Calculations on CsErZnTe3 (space group Cmcm) (at 300 K) with r²SCAN+rVV10 yield a lattice contribution to the thermal conductivity parallel to a of 1.9 W m-1 K-1, a lattice thermal conductivity along the b axis of 0.48 W m-1 K-1 and a c-axis phonon thermal conductivity k$_{ph}$ of 1.2 W m-1 K-1.

With r²SCAN+U, we obtain for VMoO5 (space group Cm) (at 300 K) a phonon thermal conductivity of 7.5 W m-1 K-1, a phonon thermal conductivity of the isotopically pure crystal of 7.5 W m-1 K-1, a lattice thermal conductivity at a grain size of 100 nm of 5.1 W m-1 K-1, a lattice thermal diffusivity (D$_{lat}$) of 3.0 mm²/s, a C$_{V}$ per unit volume of 2.49 MJ/(m³ K) and a heat-capacity-weighted phonon–phonon linewidth in per cent of frequency of 2.6.

Calculations on Ba$_{3}$Y$_{2}$Cu$_{2}$PtO$_{10}$ (space group C2/m, No. 12) (absolute temperature 300 K) with r2SCAN yield a lattice contribution to the thermal conductivity parallel to a of 3.5 W m-1 K-1, a lattice thermal conductivity along the b axis of 4.0 W m-1 K-1 and a c-axis phonon thermal conductivity k$_{ph}$ of 3.9 W m-1 K-1.

With r²SCAN+rVV10, we obtain for Mg$_{4}$CdSe$_{5}$ (space group P3m1, No. 156) (absolute temperature 300 K) a phonon thermal conductivity of 7.9 W m-1 K-1, a phonon thermal conductivity of the isotopically pure crystal of 8.4 W m-1 K-1, a lattice thermal conductivity at a grain size of 100 nm of 4.8 W m-1 K-1, a lattice thermal diffusivity (D$_{lat}$) of 5.4 mm²/s, a C$_{V}$ per unit volume of 1.45 MJ/(m³ K) and a heat-capacity-weighted phonon–phonon linewidth in per cent of frequency of 1.1.

Calculations on SrCdAsH (space group P6$_{3}$mc, No. 186) (absolute temperature 300 K) with r2SCAN yield a phonon thermal conductivity of 3.1 W m-1 K-1, a phonon thermal conductivity of the isotopically pure crystal of 3.2 W m-1 K-1, a lattice thermal conductivity at a grain size of 100 nm of 2.1 W m-1 K-1, a lattice thermal diffusivity (D$_{lat}$) of 2.1 mm²/s, a C$_{V}$ per unit volume of 1.52 MJ/(m³ K) and a heat-capacity-weighted phonon–phonon linewidth in per cent of frequency of 1.7.

Calculations on Mg$_{2}$OS (space group Pmmn, No. 59) (absolute temperature 300 K) with r2SCAN yield a lattice contribution to the thermal conductivity parallel to a of 8.1 W m-1 K-1, a lattice thermal conductivity along the b axis of 12 W m-1 K-1 and a c-axis phonon thermal conductivity k$_{ph}$ of 6.3 W m-1 K-1.

With r²SCAN+U, we obtain for VO (vanadium monoxide) (space group Pmmn, No. 59) (absolute temperature 600 K) a phonon thermal conductivity of 26 W m-1 K-1, a phonon thermal conductivity of the isotopically pure crystal of 26 W m-1 K-1, a lattice thermal conductivity at a grain size of 100 nm of 17 W m-1 K-1, a lattice thermal diffusivity (D$_{lat}$) of 6.8 mm²/s, a C$_{V}$ per unit volume of 3.88 MJ/(m³ K) and a heat-capacity-weighted phonon–phonon linewidth in per cent of frequency of 1.5.

Calculations on Ca2BiInO6 (space group P21/c) (at 300 K) with r2SCAN yield a lattice contribution to the thermal conductivity parallel to a of 2.5 W m-1 K-1, a lattice thermal conductivity along the b axis of 2.8 W m-1 K-1 and a c-axis phonon thermal conductivity k$_{ph}$ of 2.9 W m-1 K-1.

With r²SCAN+U, we obtain for Na$_{2}$CoCl$_{4}$ (sodium tetrachlorocobaltate) (space group Pnma, No. 62) (absolute temperature 300 K) a phonon thermal conductivity of 1.0 W m-1 K-1, a phonon thermal conductivity of the isotopically pure crystal of 1.0 W m-1 K-1, a lattice thermal conductivity at a grain size of 100 nm of 0.88 W m-1 K-1, a lattice thermal diffusivity (D$_{lat}$) of 0.65 mm²/s, a C$_{V}$ per unit volume of 1.56 MJ/(m³ K) and a heat-capacity-weighted phonon–phonon linewidth in per cent of frequency of 5.7.

Calculations on SrMn$_{6}$O$_{11}$ (space group Cmc2$_{1}$, No. 36) (absolute temperature 300 K) with r²SCAN+U yield a lattice contribution to the thermal conductivity parallel to a of 5.0 W m-1 K-1, a lattice thermal conductivity along the b axis of 3.0 W m-1 K-1 and a c-axis phonon thermal conductivity k$_{ph}$ of 3.5 W m-1 K-1.

Calculations on Ba$_{6}$Te$_{5}$Se (space group C2/m, No. 12) (absolute temperature 300 K) with r²SCAN+rVV10 yield a phonon thermal conductivity of 4.8 W m-1 K-1, a phonon thermal conductivity of the isotopically pure crystal of 4.8 W m-1 K-1, a lattice thermal conductivity at a grain size of 100 nm of 3.3 W m-1 K-1, a lattice thermal diffusivity (D$_{lat}$) of 4.9 mm²/s, a C$_{V}$ per unit volume of 0.97 MJ/(m³ K) and a heat-capacity-weighted phonon–phonon linewidth in per cent of frequency of 0.98.

With r2SCAN, we obtain for CdGaPS (space group R3m, No. 160) (absolute temperature 300 K) a phonon thermal conductivity of 19 W m-1 K-1, a phonon thermal conductivity of the isotopically pure crystal of 20 W m-1 K-1, a lattice thermal conductivity at a grain size of 100 nm of 8.3 W m-1 K-1, a lattice thermal diffusivity (D$_{lat}$) of 11 mm²/s, a C$_{V}$ per unit volume of 1.66 MJ/(m³ K) and a heat-capacity-weighted phonon–phonon linewidth in per cent of frequency of 0.74.

Calculations on BaSi2B2O8 (space group Pnma) (at 300 K) with r2SCAN yield a phonon thermal conductivity of 4.6 W m-1 K-1, a phonon thermal conductivity of the isotopically pure crystal of 4.7 W m-1 K-1, a lattice thermal conductivity at a grain size of 100 nm of 3.2 W m-1 K-1, a lattice thermal diffusivity (D$_{lat}$) of 2.2 mm²/s, a C$_{V}$ per unit volume of 2.05 MJ/(m³ K) and a heat-capacity-weighted phonon–phonon linewidth in per cent of frequency of 1.2.

Calculations on Ca$_{2}$AgRuO$_{6}$ (space group R3, No. 146) (absolute temperature 600 K) with r2SCAN yield a phonon thermal conductivity of 2.0 W m-1 K-1, a phonon thermal conductivity of the isotopically pure crystal of 2.0 W m-1 K-1, a lattice thermal conductivity at a grain size of 100 nm of 1.8 W m-1 K-1, a lattice thermal diffusivity (D$_{lat}$) of 0.64 mm²/s, a C$_{V}$ per unit volume of 3.12 MJ/(m³ K) and a heat-capacity-weighted phonon–phonon linewidth in per cent of frequency of 7.1.

With r2SCAN, we obtain for HoPO$_{4}$ (holmium phosphate) (space group I4$_{1}$/amd, No. 141) (absolute temperature 300 K) a lattice contribution to the thermal conductivity parallel to a of 14 W m-1 K-1, a lattice thermal conductivity along the b axis of 14 W m-1 K-1 and a c-axis phonon thermal conductivity k$_{ph}$ of 19 W m-1 K-1.

With r²SCAN+U, we obtain for α-SrCr$_{2}$O$_{4}$ (absolute temperature 600 K) a lattice contribution to the thermal conductivity parallel to a of 8.4 W m-1 K-1, a lattice thermal conductivity along the b axis of 4.0 W m-1 K-1 and a c-axis phonon thermal conductivity k$_{ph}$ of 9.4 W m-1 K-1.

Calculations on Ba$_{2}$CaIn$_{2}$As$_{4}$ (space group C2/m, No. 12) (absolute temperature 600 K) with r²SCAN+rVV10 yield a phonon thermal conductivity of 0.82 W m-1 K-1, a phonon thermal conductivity of the isotopically pure crystal of 0.82 W m-1 K-1, a lattice thermal conductivity at a grain size of 100 nm of 0.69 W m-1 K-1, a lattice thermal diffusivity (D$_{lat}$) of 0.57 mm²/s, a C$_{V}$ per unit volume of 1.43 MJ/(m³ K) and a heat-capacity-weighted phonon–phonon linewidth in per cent of frequency of 6.2.

With r2SCAN, we obtain for tetragonal yttrium oxychloride (absolute temperature 600 K) a phonon thermal conductivity of 2.7 W m-1 K-1, a phonon thermal conductivity of the isotopically pure crystal of 2.7 W m-1 K-1, a lattice thermal conductivity at a grain size of 100 nm of 2.4 W m-1 K-1, a lattice thermal diffusivity (D$_{lat}$) of 1.1 mm²/s, a C$_{V}$ per unit volume of 2.35 MJ/(m³ K) and a heat-capacity-weighted phonon–phonon linewidth in per cent of frequency of 5.6.

With r2SCAN, we obtain for Ga$_{2}$GeO$_{5}$ (space group Pnnm, No. 58) (absolute temperature 300 K) a lattice contribution to the thermal conductivity parallel to a of 2.4 W m-1 K-1, a lattice thermal conductivity along the b axis of 3.5 W m-1 K-1 and a c-axis phonon thermal conductivity k$_{ph}$ of 3.6 W m-1 K-1.

Calculations on monoclinic LaNiTeO6 (space group C2, #5) (absolute temperature 600 K) with r²SCAN+U yield a lattice contribution to the thermal conductivity parallel to a of 3.3 W m-1 K-1, a lattice thermal conductivity along the b axis of 3.3 W m-1 K-1 and a c-axis phonon thermal conductivity k$_{ph}$ of 3.1 W m-1 K-1.

With r²SCAN+U, we obtain for Fe$_{14}$O$_{15}$ (space group P-1, No. 2) (absolute temperature 600 K) a lattice contribution to the thermal conductivity parallel to a of 3.0 W m-1 K-1, a lattice thermal conductivity along the b axis of 3.1 W m-1 K-1 and a c-axis phonon thermal conductivity k$_{ph}$ of 3.1 W m-1 K-1.

With r2SCAN, we obtain for GdCuO$_{2}$ (space group R-3m, No. 166) (absolute temperature 300 K) a lattice contribution to the thermal conductivity parallel to a of 16 W m-1 K-1, a lattice thermal conductivity along the b axis of 16 W m-1 K-1 and a c-axis phonon thermal conductivity k$_{ph}$ of 18 W m-1 K-1.

Calculations on NiFeS$_{4}$ (space group P2$_{1}$/c, No. 14) (absolute temperature 600 K) with r2SCAN yield a lattice contribution to the thermal conductivity parallel to a of 8.0 W m-1 K-1, a lattice thermal conductivity along the b axis of 8.4 W m-1 K-1 and a c-axis phonon thermal conductivity k$_{ph}$ of 8.4 W m-1 K-1.

With r²SCAN+rVV10, we obtain for RbNdS$_{2}$ (space group R-3m, No. 166) (absolute temperature 600 K) a lattice contribution to the thermal conductivity parallel to a of 2.0 W m-1 K-1, a lattice thermal conductivity along the b axis of 2.0 W m-1 K-1 and a c-axis phonon thermal conductivity k$_{ph}$ of 1.3 W m-1 K-1.